Calculated properties

[DFT (r2SCAN)] AlBBeO7Y2 (P21): E_above_hull = 0.0 meV per atom, cohesive energy E_c = 6.90 eV atom⁻¹, D_calc = 4.44 g cm⁻³
[r2SCAN+rVV10] C12H12AgCuN3O7 (P-1): E_above_hull = 371 meV per atom, cohesive energy E_c = 4.77 eV atom⁻¹, D_calc = 2.18 g cm⁻³
[r2SCAN+rVV10] Na3S3SeTa (R3m): E_above_hull = 109 meV per atom, cohesive energy E_c = 4.14 eV atom⁻¹, D_calc = 2.16 g cm⁻³, DFT+SOC formation energy = -1.185 eV atom⁻¹
[r2SCAN+U] GeNa2NpO6 (P42/m): E_above_hull = 0.0 meV per atom, D_calc = 5.44 g cm⁻³
[DFT (r2SCAN)] CaSi2O5 (P-1): E_above_hull = 62 meV per atom, cohesive energy E_c = 6.32 eV atom⁻¹, D_calc = 3.55 g cm⁻³
[DFT (r2SCAN)] Ba5GaO11Rh2 (Pnma): E_above_hull = 0.0 meV per atom, cohesive energy E_c = 5.14 eV atom⁻¹, D_calc = 6.21 g cm⁻³
[r2SCAN+U] Cl8PuSr2 (C2/m): E_above_hull = 32 meV per atom, D_calc = 3.57 g cm⁻³
[r2SCAN+U+rVV10] Cl4CrMg (C2/c): E_above_hull = 9 meV per atom, D_calc = 2.71 g cm⁻³
[DFT (r2SCAN)] Cu2S2SiTe2Zn (Fmm2): E_above_hull = 81 meV per atom, cohesive energy E_c = 3.43 eV atom⁻¹, D_calc = 5.09 g cm⁻³, DFT+SOC formation energy = -0.378 eV atom⁻¹
[DFT (r2SCAN)] CdHP (Ama2): E_above_hull = 20 meV per atom, cohesive energy E_c = 2.36 eV atom⁻¹, D_calc = 4.33 g cm⁻³
[r2SCAN+U+rVV10] Cl4FeRa (I4122): E_above_hull = 82 meV per atom, D_calc = 3.47 g cm⁻³, DFT+SOC formation energy = -1.972 eV atom⁻¹
[r2SCAN+U] Cl6CoNaSc (P-31c): E_above_hull = 3 meV per atom, D_calc = 2.62 g cm⁻³
[DFT (r2SCAN)] CuH3LiNa (P21/m): E_above_hull = 65 meV per atom, cohesive energy E_c = 2.46 eV atom⁻¹, D_calc = 2.34 g cm⁻³
[r2SCAN+rVV10] Ni2In-type Rb2S: E_above_hull = 29 meV per atom, cohesive energy E_c = 2.78 eV atom⁻¹, D_calc = 3.55 g cm⁻³; vs experimental value: Rb2S (Fm-3m): cohesive energy = 191.1 kcal/mol, density = 2.913 g/cm³
[DFT (r2SCAN)] AcHO5Pu (C2/c): E_above_hull = 69 meV per atom, cohesive energy E_c = 5.62 eV atom⁻¹, D_calc = 8.02 g cm⁻³, DFT+SOC formation energy = -2.763 eV atom⁻¹
[r2SCAN+rVV10] Cl6SnTl2Zn (P1): E_above_hull = 31 meV per atom, cohesive energy E_c = 3.05 eV atom⁻¹, D_calc = 4.69 g cm⁻³, DFT+SOC formation energy = -1.233 eV atom⁻¹
[r2SCAN+rVV10] Hg2IKO2 (P6222): E_above_hull = 0.0 meV per atom, cohesive energy E_c = 2.47 eV atom⁻¹, D_calc = 6.81 g cm⁻³, DFT+SOC formation energy = -0.876 eV atom⁻¹
[r2SCAN+rVV10] C14H36Cd2Cl8N6 (P-1): E_above_hull = 138 meV per atom, cohesive energy E_c = 3.92 eV atom⁻¹, D_calc = 1.87 g cm⁻³
[DFT (r2SCAN)] O2Si (P2/c): E_above_hull = 28 meV per atom, cohesive energy E_c = 6.44 eV atom⁻¹, D_calc = 1.76 g cm⁻³; vs experimental value: O2Si (amorphous, silica glass): cohesive energy = 6.42 eV per atom (mean atomisation enthalpy); O2Si (α): density = 2.6 g/cm³
[DFT (r2SCAN)] BaCr2O8Pb (C2/m): E_above_hull = 55 meV per atom, cohesive energy E_c = 5.00 eV atom⁻¹, D_calc = 4.64 g cm⁻³, DFT+SOC formation energy = -2.089 eV atom⁻¹
[r2SCAN+rVV10] C12H13CuN3O6 (P-1): E_above_hull = 322 meV per atom, cohesive energy E_c = 4.80 eV atom⁻¹, D_calc = 1.82 g cm⁻³
[r2SCAN+rVV10] AlNb4Te8 (R3m): E_above_hull = 8 meV per atom, cohesive energy E_c = 4.47 eV atom⁻¹, D_calc = 6.69 g cm⁻³, DFT+SOC formation energy = -0.551 eV atom⁻¹
[DFT (r2SCAN)] Ga2O9Y4 (Pbcn): E_above_hull = 71 meV per atom, cohesive energy E_c = 6.42 eV atom⁻¹, D_calc = 5.60 g cm⁻³
[r2SCAN+U+rVV10] Cl8Mn3Tl2 (C2/m): E_above_hull = 40 meV per atom, D_calc = 3.99 g cm⁻³, DFT+SOC formation energy = -1.447 eV atom⁻¹